formula & space group & functional & volume of the conventional unit cell [Å³] & number of atoms in the cell \\
\hline
Au$_7$Cr & Fm$\bar{3}$m & DFT-r2SCAN & 554.2 & 32 \\
Al$_4$CuPdSc$_2$ & Amm2 & r2SCAN+rVV10 & 266.2 & 16 \\